According to DFT-r2SCAN, Co₁₂P₇Y₂ (P-6) has an atomic volume of 11.9 Å3/atom.
According to DFT-r2SCAN, AlCoCuHf (F-43m) has an atomic volume of 14.3 Å3/atom.